{"compound": "La2MgPt3P4", "space_group": "No. 115", "method": "r²SCAN", "plasma frequency ωp [eV]": 2.47, "rms Fermi velocity ⟨v_F²⟩^(1/2) [×10⁵ m/s]": 3.67, "interconnect figure of merit ρλ [×10⁻¹⁶ Ω m²]": 32.6, "lowest Drude plasma frequency [eV]": 1.91, "Drude plasma energy (maximum over directions) [eV]": 2.71, "ρ0λ along the best axis [×10⁻¹⁶ Ω m²]": 28.7}
{"compound": "TaAs", "space_group": "I41md", "method": "HSE", "computed gap between the highest occupied and lowest unoccupied levels [eV]": 0.024}
{"compound": "SrZrO3", "space_group": "Pnma", "system": "holes", "method": "r²SCAN + SOC", "largest ratio of power factor to scattering time at 300 K [×10¹⁰ W/(m K² s)]": 28, "largest ratio of power factor to scattering time at 600 K [×10¹⁰ W/(m K² s)]": 41, "largest ratio of power factor to scattering time at 900 K [×10¹⁰ W/(m K² s)]": 49}
{"compound": "Mn4Sb3Te", "space_group": "No. 187", "method": "r²SCAN", "largest magnetic moment from the spin density integrated over an atomic sphere [μ_B]": 4.22, "min E(other magnetic orders) − min E(altermagnetic orders) [meV per magnetic atom]": -81}
{"compound": "Sr2In7Ga", "space_group": "No. 115", "method": "r²SCAN", "avg. Bader charge (Sr) [e]": 1.42, "avg. Bader charge (In) [e]": -0.35, "avg. Bader charge (Ga) [e]": -0.37}
{"compound": "α-MoO3", "space_group": "Pnma", "system": "interstitial H", "method": "the study of a defect in HSE06 (with r²SCAN+rVV10's lattice and size correction)", "deepest defect transition level measured from the nearer of the VBM and CBM (HSE06) [eV]": 1.06, "HSE06 donor level of Hi below the conduction band minimum [eV]": 1.06, "E_f(H_i⁺, EF = E_VBM) from HSE06 referenced to H2(g) [eV]": -2.25}
{"compound": "InGaTeS2", "space_group": "No. 36", "method": "r²SCAN+D3(BJ)", "heat of formation [eV atom⁻¹]": -0.7}
{"compound": "MgCu3", "space_group": "No. 221", "method": "r²SCAN", "Mg-site Vzz [×10²¹ V/m²]": 0.00, "Cu-site Vzz [×10²¹ V/m²]": -1.88, "asymmetry parameter η of the Cu EFG tensor": 0.00, "Cu NQCC (absolute value) [MHz]": 9.98, "max. NQR freq. (Cu) [MHz]": 4.99}
{"compound": "spinel Y2CdSe4", "space_group": "Fd-3m", "system": "at 600 K", "method": "r²SCAN+rVV10", "frequency at 50% cumulative lattice thermal conductivity for 100 nm grains [cm-1]": 37, "frequency at 90% cumulative lattice thermal conductivity for 100 nm grains [cm-1]": 113}
{"compound": "LiBa4CuO4(CO3)2", "space_group": "No. 121", "system": "electron carriers", "method": "HSE06 + SOC", "thermoelectric power (TEP) at 600 K with doping of 1e+18 per cubic centimetre [μV K⁻¹]": -681, "thermoelectric power (TEP) at 600 K with doping of 1e+19 per cubic centimetre [μV K⁻¹]": -482, "thermoelectric power (TEP) at 600 K with doping of 1e+20 per cubic centimetre [μV K⁻¹]": -284, "thermoelectric power (TEP) at 600 K with doping of 1e+21 per cubic centimetre [μV K⁻¹]": -93}
{"compound": "Pd3Cu7", "space_group": "No. 12", "system": "[001] axis strained uniaxially by -1.2%", "method": "r²SCAN", "V/N [Å³ per atom]": 13}
{"compound": "WS2(0001)/cubic ZnS(110) heterostructure", "method": "r²SCAN+rVV10 with HSE06 band edges", "Ev(WS2) - Ev(ZnS) [eV]": 1.45, "Ec(WS2) - Ec(ZnS) [eV]": -0.446}
{"compound": "(Mg0.619Pd0.381)2Si", "space_group": "No. 225", "system": "randomly mixed alloy", "method": "r²SCAN", "remark": "The cell didn't keep the structure that is given, since its atoms moved up to 1.2 Å from their sites, so its values are those of a distorted form", "mixing energy [meV atom⁻¹]": 85.6, "mixing enthalpy interaction parameter [eV per shared site]": 0.545, "net spin magnetization [μB/atom]": 0.00, "crystal density [g/cc]": 4.14, "(V − V_Vegard)/V_Vegard [%]": -0.8}
{"compound": "beta-Li3BN2", "system": "S_N, crystallographic site 4e, x/a = 0.49, y/b = 0.2, z/c = 0.13", "method": "r²SCAN with HSE06 band edges", "(+/0) defect level above the top of the valence band [eV]": 3.18, "(+/0) defect level below the bottom of the conduction band [eV]": 1.52, "(0/-) defect level above the top of the valence band [eV]": 3.51, "(0/-) defect level below the bottom of the conduction band [eV]": 1.19}
{"compound": "CoAl(110) on a BAs(110) substrate", "method": "r²SCAN+rVV10", "remark": "this method failed a lab check: work of separation", "work per unit area to separate the interface into two free surfaces [J/m²]": 2.50}
{"compound": "Sc3IrO", "space_group": "Cmcm", "method": "r²SCAN", "B0 [GPa]": 132}
{"compound": "Ca2Pd5Au12", "space_group": "R-3m", "method": "r²SCAN", "avg. Bader charge (Ca) [e]": 1.53, "avg. Bader charge (Pd) [e]": -0.05, "avg. Bader charge (Au) [e]": -0.23}
{"compound": "Fe3CoNi6", "space_group": "No. 11", "method": "r²SCAN", "magnetization M [μB/atom]": 1.5}
{"compound": "Sc3Ir3B", "space_group": "No. 13", "system": "spin polarization neglected", "method": "r²SCAN", "crystal density [g/cc]": 10.89, "cohesive energy [eV atom⁻¹]": 6.57, "Fermi-level density of states [per eV per atom]": 0.544}
{"compound": "BaSnS3", "space_group": "No. 62", "system": "electron carriers", "method": "r²SCAN + SOC", "remark": "The undoped crystal's own electrons and holes change the coefficient by 10 μV/K or more up to 10¹⁸ per cm³ at 900 K, and the second set's often at heavier doping and lower temperature too. Those values hang on the gap, and on giving electrons and holes the same relaxation time. r2SCAN usually makes a gap too narrow", "thermoelectric power (TEP) at 300 K with doping of 1e+18 per cubic centimetre [μV K⁻¹]": -550, "thermoelectric power (TEP) at 300 K with doping of 1e+19 per cubic centimetre [μV K⁻¹]": -353, "thermoelectric power (TEP) at 300 K with doping of 1e+20 per cubic centimetre [μV K⁻¹]": -166, "thermoelectric power (TEP) at 300 K with doping of 1e+21 per cubic centimetre [μV K⁻¹]": -26}
{"compound": "HP-Bi2O3", "method": "r²SCAN", "centroid of the Bi-projected phonon DOS [cm-1]": 104, "centroid of the O-projected phonon DOS [cm-1]": 342}
{"compound": "GdTaO3", "space_group": "No. 38", "method": "HSE", "computed smallest direct band-gap energy Eg,dir [eV]": 2.47, "computed Eg (with SOC) [eV]": 2.35}
{"compound": "Mg5Te4Se", "space_group": "P3m1", "method": "r²SCAN+rVV10", "specific isochoric heat capacity cv at T = 298 K [J g⁻¹ K⁻¹]": 0.328}
{"compound": "Ta3Nb6Rh", "space_group": "No. 11", "method": "r²SCAN", "Rh-site Vzz [×10²¹ V/m²]": -3.93, "asymmetry parameter η of the Rh EFG tensor": 0.79}